r2SCAN+rVV10 with HSE06 band edges gives a Li interstitial defect in 2H-WSe2 in P6_3/mmc, no. 194 (growth conditions giving the lowest defect formation energy) a formation energy with Fermi level in mid gap of 1.06 eV.
r2SCAN with HSE06 band edges gives P on the B site in B2AsP in P-4m2, no. 115 (growth conditions giving the lowest defect formation energy) a formation energy with Fermi level in mid gap of 3.85 eV.
r2SCAN with HSE06 band edges predicts that N on the In site in Ga7InN8 in Cm, no. 8 (μi fixed by the host's decomposition phases) has a formation energy with Fermi level in mid gap of 6.06 eV.
r2SCAN with HSE06 band edges predicts that interstitial Ag in orthorhombic GaAgS2 (growth conditions giving the lowest defect formation energy) has a formation energy with Fermi level in mid gap of 1.04 eV.
r2SCAN with HSE06 band edges gives an O vacancy in CuY3O6 in P-1, no. 2 (2i site at (0.48, 0.74, 0.98), in equilibrium with the host's decomposition products) (remark: further charges may be stable) a formation energy with Fermi level in mid gap of 1.21 eV.
r2SCAN+rVV10 with HSE06 band edges gives a N-on-Se substitution in Sn2P2Se6 in P2_1/c, no. 14 (4e site at (0.29, 0.7, 0.96), most favorable growth conditions for the defect) (remark: further charges may be stable) a formation energy with Fermi level in mid gap of 1.73 eV.
r2SCAN with HSE06 band edges gives a N-on-O substitution in MgSrB2O5 in P2_1/c, no. 14 (4e site at (0.28, 0.08, 0.55), most favorable growth conditions for the defect) a formation energy with Fermi level in mid gap of 1.74 eV.
r2SCAN with HSE06 band edges predicts that N on the Te site in Li8N2Te in I4_1md, no. 109 (growth conditions giving the lowest defect formation energy) has a formation energy with Fermi level in mid gap of 1.80 eV.
r2SCAN with HSE06 band edges predicts that Pt on Li's site in Li2Pt(IO3)6 in P3 (site 1b at 1/3 2/3 0.45, in equilibrium with the phases into which the crystal would decompose) (remark: further charges may be stable) has a formation energy with Fermi level in mid gap of 2.51 eV.
r2SCAN with HSE06 band edges gives a Sn-on-Sb substitution in half-Heusler RuVSb (growth conditions giving the lowest defect formation energy) a formation energy with Fermi level in mid gap of 0.50 eV.
r2SCAN with HSE06 band edges gives a Zr-on-Tm substitution in UTm6O12 in R-3, no. 148 (growth conditions giving the lowest defect formation energy) (remark: further charges may be stable; Its formation energy is below zero at every Fermi level, so either the crystal takes up this defect in bulk, or a competing phase that would limit it isn't listed) a formation energy with Fermi level in mid gap of -1.09 eV.
r2SCAN with HSE06 band edges predicts that an Al-on-Si substitution in δ-SrSiO3 (Wyckoff 2i, x = 0.04, y = 0.02, z = 0.7, growth conditions giving the defect its lowest formation energy) has a formation energy with Fermi level in mid gap of 0.38 eV.